Computed values

r2SCAN gives Hf3Al4C6 (R-3m) a density of 7.68 g/cm³, an E_hull (compound itself excluded from the hull) of 20 meV atom⁻¹, a cohesion energy of 6.70 eV/atom and a DOS at EF of 0.14 per eV per atom.

HSEsol predicts that KGaSiSeS3 (P1) has a bulk elastic modulus of 27 GPa.